crystal, space group, system, functional, remark, result
rhombohedral CaAl2B2O7, #155, -, GGA-PBEsol, -, long-wavelength index of refraction (isotropic average) 1.589; Δn (ne − no) -0.078
orthorhombic La2Au3In5, #36, -, r²SCAN, -, "relative width of the superconducting gap distribution on the Fermi surface (r2SCAN functional) 70 %; r2SCAN superconducting coherence length in the clean limit 385 nm; λL (clean limit, r2SCAN) 79 nm; r2SCAN-calculated λ × mean-squared phonon energy 49 meV²; ω_log (r2SCAN) 6.9 meV"
monoclinic CrIrO4, #13, -, r2SCAN+U, -, DOS(EF) (with SOC) 0.40 per eV per atom
tetragonal NbP (niobium phosphide), #109, -, r2SCAN + SOC, "The undoped crystal's own electrons and holes change the coefficient by 10 μV/K or more up to 10²⁰ per cm³ at 300 K, up to 10²⁰ at 600 K and up to 10²¹ at 900 K, and the second set's often at heavier doping and lower temperature too. Those values, of which some even have their sign reversed, hang on the overlap, and on giving electrons and holes the same relaxation time. r2SCAN can close a real gap. HSE06 gives these bands no gap", undoped Seebeck coefficient at 300 K -26 μV K⁻¹; undoped Seebeck coefficient at 600 K -14 μV K⁻¹; undoped Seebeck coefficient at 900 K -13 μV K⁻¹
orthorhombic FrCeCuS3, #63, -, HSE, -, calculated minimum direct band gap 1.91 eV; calculated Eg^SOC 1.67 eV; calculated SOC-corrected minimum direct gap 1.77 eV
triclinic C6H6ClCuNO3, #2, -, r2SCAN+rVV10, -, V/N 10.0 Å^3/atom
tetragonal Ag2CdI4 (silver cadmium iodide), #121, "(101)-oriented surface, 17.0 Å thick film", GGA-PBEsol, -, E_vac − E_VBM 5.93 eV
Sc2RhZn3, R-3m, -, r²SCAN, -, interband contribution to ε2 at 3 eV 13; interband contribution to ε2 at 5 eV 7.5
orthorhombic BaAg2GaSe4, #23, -, r2SCAN+rVV10, -, principal component of the electric field gradient at the silver site -7.69 ×10²¹ V/m²; EFG asymmetry (Ag) 0.97; principal component of the electric field gradient at the barium site -2.21 ×10²¹ V/m²; EFG asymmetry (Ba) 0.20; absolute value of the nuclear quadrupole coupling constant of barium 12.6 MHz; highest ν_NQR(Ba) 6.34 MHz
monoclinic lithium zirconate, -, -, r²SCAN, -, magnetization M 0.00 Bohr magnetons per atom
La2MnTiS6, P21/c, -, r²SCAN, -, elastic modulus c44 52.2 GPa; elastic modulus c55 35.6 GPa; elastic modulus c66 34.8 GPa; elastic modulus c15 1.4 GPa; elastic modulus c25 0.4 GPa; elastic modulus c35 3.7 GPa
trigonal ZrPt2O6, #162, -, BLYP, -, heat of formation -1.63 eV atom⁻¹
triclinic KNaB12H12, #1, -, r²SCAN, -, density of states effective mass for electrons 0.55 m₀; effective density of states in the conduction band at 300 K 1e+19 cm⁻³; energy difference between the first and second conduction bands 0.73 eV; mh* 11 m₀; density-of-states mass md* for holes 11 m₀; effective valence band density of states (300 K) 8.6e+20 cm⁻³
Sr2Zn4Ga3Sn, P-4m2, "+2.4% biaxial strain in the (110) plane, other dimensions held", r²SCAN, -, density of states within about 0.2 eV of the Fermi energy 0.352 states/eV per atom; E(ε) − E(0) 9.118 meV/atom; half-trace of the in-plane stress tensor (compression negative) 2.896 GPa
La2AuGa, Amm2, -, r²SCAN, -, interband contribution to ε2 at 3 eV 5.7; interband contribution to ε2 at 5 eV 8.9
cubic AgBi5Se8, #216, -, r2SCAN+rVV10, -, shear elastic modulus 6.5 GPa; modulus of elasticity 18.7 GPa; Poisson's ratio (μ) 0.44; density 6.81 g/cm3; bulk modulus −V(∂P/∂V) 51.4 GPa; universal anisotropy index A^U 0.18
rhombohedral K2Sm2IrO7, #167, -, r²SCAN, -, phonon free energy Fph(50 K) 55 meV/atom; phonon free energy Fph(100 K) 53 meV/atom; phonon free energy Fph(200 K) 40 meV/atom; phonon free energy Fph(298 K) 19 meV/atom; phonon free energy Fph(600 K) -84 meV/atom; phonon free energy Fph(1000 K) -278 meV/atom
rhombohedral MnInGaS4, #160, -, r2SCAN+rVV10, -, mean Bader effective charge QB of Mn 1.20 e; mean Bader effective charge QB of In 1.44 e; mean Bader effective charge QB of Ga 1.29 e; mean Bader effective charge QB of S -0.98 e
Ag2CdSiSe3S, Cm, -, r2SCAN + SOC, "The undoped crystal's own electrons and holes change the coefficient by 10 μV/K or more up to 10¹⁸ per cm³ at 900 K, and the second set's often at heavier doping and lower temperature too. Those values hang on the gap, and on giving electrons and holes the same relaxation time. r2SCAN usually makes a gap too narrow. HSE06 gives these bands a gap of 1.51 eV", "largest principal value of the undoped σ/τ tensor at 600 K 0.00069 ×10¹⁸ per Ω m s; largest principal value of the undoped σ/τ tensor at 900 K 0.026 ×10¹⁸ per Ω m s; second-largest principal value of intrinsic σ/τ at 600 K 0.00065 ×10¹⁸ per Ω m s; second-largest principal value of intrinsic σ/τ at 900 K 0.025 ×10¹⁸ per Ω m s; electrical conductivity divided by relaxation time (undoped, third-best conducting axis, 600 K) 0.00046 ×10¹⁸ per Ω m s; electrical conductivity divided by relaxation time (undoped, third-best conducting axis, 900 K) 0.018 ×10¹⁸ per Ω m s"
Y2Co2CPb2, C2/m, -, PET-OMat-S (machine-learned potential), -, bulk modulus B0 74 GPa
SrAl2Si2, P-3m1, -, HSE06 + SOC, -, Seebeck tensor component Saa at 300 K without doping -59 μV K⁻¹; Seebeck tensor component Saa at 600 K without doping -78 μV K⁻¹; Seebeck tensor component Saa at 900 K without doping -88 μV K⁻¹; intrinsic c-axis thermopower at 300 K 25 μV K⁻¹; intrinsic c-axis thermopower at 600 K 48 μV K⁻¹; intrinsic c-axis thermopower at 900 K 63 μV K⁻¹
cubic HoCu4In, #216, "(111)-oriented surface, top layer In, then Cu and, on the other side, top layer 3 Cu, then Ho", r²SCAN, -, average surface energy of the two slab faces 1.65 J m-2; isotropic part of the mean tensile surface stress 1.2 N/m
orthorhombic CuPd4O5, #66, temperature: 300, "Boltzmann equation in PET-MAD, on a structure that the potential relaxed and DFT didn't", -, "mean lattice thermal conductivity κL at 300 K (BTE, machine learning potential) 34.59 W/m·K; lattice thermal conductivity along the most conductive direction at 300 K from the Boltzmann transport equation with a machine-learned potential 37.96 W/m·K; LTC in the most thermally resistive direction at 300 K from the phonon Boltzmann equation with MLIP force constants 28.49 W/m·K; max-to-min anisotropy ratio of the phonon thermal conductivity at 300 K from BTE calculations with a machine-learned force field 1.33; directionally averaged lattice thermal conductivity κL of the isotopically pure crystal at 300 K from the phonon BTE with an ML potential 36.89 W/m·K; MLIP-BTE average phonon linewidth normalized by frequency at 300 K 0.60 %"
GaSb/In0.5Ga0.5Sb on GaSb(001), -, -, HSE06 + SOC, -, conduction band offset ΔEc (positive if lower in GaSb) -0.104 eV; valence band offset ΔEv (positive if lower in In0.5Ga0.5Sb) -0.157 eV; calculated band gap of GaSb 0.589 eV; calculated band gap of In0.5Ga0.5Sb 0.328 eV
trigonal Cd5ZnS5Te, #156, "gallium-on-cadmium substitution (site 1 of 5), 1 of 20 replaced", HSE, doubtful, total magnetization of the cell 0.000 μ_B; maximum local spin moment 0.000 μ_B
cubic CuNb, #221, in the unit cell of CuZr, r²SCAN, without LO-TO splitting, top zone-centre optical mode 102 cm-1
Sr3CaMn3TiO12, Pma2, -, r2SCAN+U, -, me*[100] 0.27 m₀; effective mass of electrons along the crystallographic b axis 0.42 m₀; c-axis electron effective mass 1.7 m₀
Al0.43Ge0.42Si0.1Ga0.05O1.76 glass, -, -, r2SCAN+rVV10, a learned potential made the glass, mean Z*_Al 2.79 e; mean Z*_Ga 2.92 e; mean Z*_Ge 3.30 e; mean Z*_O -1.74 e; mean Z*_Si 3.24 e
tetragonal W2FeB2, #127, -, r²SCAN, -, largest atomic magnetic moment 2.39 μ_B; saturation magnetic polarisation Js 0.00 T; absolute value of the spin polarization at EF 0.00 %; FM stabilisation energy against the most favourable competing order -63 meV per magnetic atom
α-silver antimony sulfide, #15, -, r2SCAN + SOC, -, undoped electrical conductivity over relaxation time at 900 K 0.00074 ×10¹⁸ per Ω m s
monoclinic Sr3In2(PO4)4, #14, -, r²SCAN, -, occupation n_5s per In atom 0.5; In 5s-band center vs. VBM (occupied states) -6.16 eV; occupation n_5p per In atom 0.7; In 5p-band center vs. VBM (occupied states) -4.55 eV; occupation n_3p per P atom 1.0; P 3p-band center vs. VBM (occupied states) -4.64 eV
Mg2CdAs2, Ibca, "neutral Mg vacancy, Mg-rich", r²SCAN, -, formation enthalpy 3.40 eV